Formula, Symmetry, Theory, r2SCAN-calculated gap including spin-orbit effects [eV]
RbTiSbO4, P2_1/m, r2SCAN with spin–orbit coupling, 3.39
Ba2HOI, C2/m, r2SCAN with spin–orbit coupling, 3.30
SnV2O7, Pa-3, r2SCAN with spin–orbit coupling, 3.16
C14H13N3OS, P-1, r2SCAN with spin–orbit coupling, 2.61
Ra2MgAs2, Ibam, r2SCAN with spin–orbit coupling, 1.06
AgInHfS3, Cmcm, r2SCAN with spin–orbit coupling, 1.00
Be2SnGeP4, I-4, r2SCAN with spin–orbit coupling, 1.13
Cu5ScS4, Immm, r2SCAN with spin–orbit coupling, 0.64
C4H3BF2LiNO4, Pnma, r2SCAN with spin–orbit coupling, 4.32
SrCa2Si3O9, P-1, r2SCAN with spin–orbit coupling, 5.43
Ba2GeTe2S2, P2_1/m, r2SCAN with spin–orbit coupling, 1.08
C18H24N2O4Pd, P-1, r2SCAN with spin–orbit coupling, 2.81
LiHf(CO3)(PO4), Pmn21, r2SCAN with spin–orbit coupling, 5.67